{"formula": "Ba2FeO3", "sg": "No. 71", "xc": "r2SCAN+U", "cell volume V (Z = 2) [Å³]": 210.8}
{"formula": "SrAgSi", "sg": "No. 119", "xc": "r2SCAN+D3(BJ)", "unit cell volume (Z = 4) [Å³]": 295.4}
{"formula": "Zr3PtS8", "sg": "No. 164", "xc": "HSE06+D3", "unit cell volume [Å³]": 263.4, "number of formula units Z": 1}
{"formula": "CsMgH3", "sg": "No. 59", "xc": "r²SCAN", "volume of the conventional unit cell (Z = 6) [Å³]": 519.3}
{"formula": "KEuGeS4", "sg": "No. 4", "xc": "r2SCAN0", "unit cell volume (14 atoms) [Å³]": 364.0}
{"formula": "In2Al2PAs3", "sg": "No. 160", "xc": "optB86b-vdW", "volume of the conventional unit cell (hexagonal axes, 24 atoms) [Å³]": 605.4}
{"formula": "Tl2Ni2BrCl5", "sg": "P4/mmm", "xc": "r2SCAN+rVV10", "conventional cell volume (10 atoms) [Å³]": 224.9}
{"formula": "delafossite CuInO2", "sg": "No. 166", "xc": "AM05", "volume of the conventional unit cell (hexagonal axes) [Å³]": 167.1, "number of atoms in the cell": 12}
{"formula": "Ba3SrAg8Si4S16", "sg": "No. 22", "xc": "r2SCAN+rVV10", "unit cell volume [Å³]": 2865, "number of formula units Z": 4}
{"formula": "Zn2Si", "sg": "No. 225", "xc": "GGA-PBEsol", "unit-cell volume (Z = 4) [Å³]": 196.5}
{"formula": "HfTiZr4Si4", "sg": "No. 83", "xc": "HISS", "cell volume V [Å³]": 178.9, "number of atoms in the cell": 10}
{"formula": "YbNi2P2", "sg": "No. 139", "xc": "r²SCAN", "cell volume V [Å³]": 137.1, "number of atoms in the cell": 10}
{"formula": "MnFeP2", "sg": "No. 26", "xc": "r²SCAN", "cell volume V [Å³]": 94.72, "number of atoms in the cell": 8, "volume per atom [Å³]": 11.84}
{"formula": "TlInBr2Cl", "sg": "No. 1", "xc": "GGA-PBEsol", "unit cell volume (10 atoms) [Å³]": 337.8}
{"formula": "LiNiP3O9", "sg": "R3", "xc": "r2SCAN+U", "cell volume V (hexagonal axes, Z = 3) [Å³]": 595.1}
{"formula": "C4H5BrN2O", "sg": "No. 2", "xc": "rVV10", "volume of the conventional unit cell (26 atoms) [Å³]": 280.5}
{"formula": "MnCo3Si4", "sg": "No. 146", "xc": "r²SCAN", "conventional cell volume (hexagonal axes) [Å³]": 258.7, "number of atoms in the cell": 24}
{"formula": "GaBiSSe3", "sg": "No. 1", "xc": "r²SCAN", "conventional cell volume [Å³]": 188.4, "number of formula units Z": 1}
{"formula": "ZnO2", "sg": "Fm-3m", "xc": "PET-OMAD-S (machine-learned potential)", "unit cell volume (12 atoms) [Å³]": 115.9}
{"formula": "Cd4SSeTe2", "sg": "Pm", "xc": "GGA-PBE", "volume of the unit cell [Å³]": 253.2, "number of formula units Z": 1}
{"formula": "Cs2TiBi2", "sg": "No. 72", "xc": "GGA-PBE", "unit cell volume [Å³]": 964.8, "number of atoms in the cell": 20}
{"formula": "HfCrSi2C4", "sg": "No. 156", "xc": "SevenNet-0 (machine-learned potential)", "volume of the unit cell [Å³]": 92.58, "number of formula units Z": 1, "volume per atom [Å³]": 11.57}
{"formula": "C18H18N4O8S2Zn", "sg": "No. 2", "xc": "r2SCAN+rVV10", "volume of the unit cell (51 atoms) [Å³]": 481.9}
{"formula": "TiMo4", "sg": "I4/m", "xc": "r²SCAN", "unit cell volume [Å³]": 156.1, "number of formula units Z": 2}